Within Boltzmann equation in r²SCAN+U, Li4Mn3O8 [R-3m, rhombohedral] (remark: without scattering by spins) is found to have a ratio of maximum to minimum directional lattice thermal conductivity at 300 K from the Boltzmann transport equation with r2SCAN+U of 2.96, a minimum over directions of the lattice thermal conductivity κ_l at 300 K from Boltzmann transport using r2SCAN with a Hubbard U correction of 5.66 W/m-K and an average lattice thermal conductivity at 300 K (r2SCAN+U) of 13.05 W/m-K. Within Boltzmann equation in r²SCAN+U, Cu5O2(AsO4)2 [P-1] (remark: without scattering by spins) is found to have a ratio of maximum to minimum directional lattice thermal conductivity at 300 K from the Boltzmann transport equation with r2SCAN+U of 2.81, a minimum over directions of the lattice thermal conductivity κ_l at 300 K from Boltzmann transport using r2SCAN with a Hubbard U correction of 1.51 W/m-K, an average lattice thermal conductivity at 300 K from the Boltzmann transport equation with r2SCAN+U of 2.81 W/m-K and a κ_l,avg at T = 300 K and grain size d = 50 nm from r²SCAN+U of 1.9 W/m-K.